Computed values

MgSiO₃ ilmenite was studied in r2SCAN+rVV10, where its cell volume (hexagonal axes) equals 261.3 Å³, its number of atoms in the cell equals 30 and its volume per atom equals 8.710 Å³.
Within r2SCAN+rVV10, CaTe [P63/mmc] is found to have a cell volume of 157.2 Å³ and a number of formula units Z of 2.
Within MACE-MPA-0 (machine-learned potential), Ag₃In₃SnSb [Pmm2, no. 25] is found to have a cell volume (Z = 1) of 194.7 Å³.
Cu₂ZnSnS₄ [Aem2, no. 39] was studied in DFT (PBEsol), where its cell volume equals 628.3 Å³ and its number of formula units Z equals 4.
Within MS2, α-ZrCr₂ is found to have a cell volume of 355.7 Å³ and a number of formula units Z of 8.
Within PET-MAD-S 1.6 (machine-learned potential), As₄Ga₃AlN₈ [P4̄, no. 81] is found to have a cell volume of 198.4 Å³ and a number of atoms in the cell of 16.
NbSi₂ [Ccce, no. 68] was studied in DFT (PBEsol), where its cell volume (Z = 12) equals 517.7 Å³.
Zr₃SiO₈ [P4̄m2, no. 115] was studied in DFT (PBEsol), where its cell volume equals 127.2 Å³, its number of atoms in the cell equals 12 and its volume per atom equals 10.60 Å³.